DFT results

[r²SCAN] Hf2Zn3Ga in Fmmm, No. 69: calculated band gap = 0.00 eV
[HISS] WTa5Al2 in P-4m2, No. 115: calculated band gap = 0.00 eV
[HSE] Y3Sb2S (10-10) in P-3m1, No. 164, 10.8 Å slab: calculated band gap = 0.00 eV
[GGA-PBEsol] W2TaMo3 in Cmm2, on the lattice of Ti2TaMo3: calculated band gap = 0.00 eV